Computed values

formula, symmetry, theory, result
Zn2GaPN4, I-4, DFT-r2SCAN, linear pressure coefficient of E_g 36.4 meV/GPa; calculated change in band gap per unit volumetric strain -7.29 eV; calculated volume deformation potential of the minimum direct band gap -6.91 eV; bulk modulus (K) 200 GPa
C6H12MnN8O2, C2/c, r2SCAN+rVV10, linear pressure coefficient of E_g -209 meV/GPa; calculated change in band gap per unit volumetric strain 3.85 eV; calculated volume deformation potential of the minimum direct band gap 3.85 eV; logarithmic volume derivative of the magnetic moment -0.01; bulk modulus (K) 18.5 GPa
In2SiS3, "P-1, triclinic", r2SCAN+rVV10, linear pressure coefficient of E_g -214 meV/GPa; calculated change in band gap per unit volumetric strain 3.81 eV; calculated volume deformation potential of the minimum direct band gap 3.65 eV; bulk modulus (K) 17.8 GPa
Al3AcCaO7, "P21, monoclinic", DFT-r2SCAN, linear pressure coefficient of E_g 23.4 meV/GPa; calculated change in band gap per unit volumetric strain -2.70 eV; calculated volume deformation potential of the minimum direct band gap -2.39 eV; bulk modulus (K) 116 GPa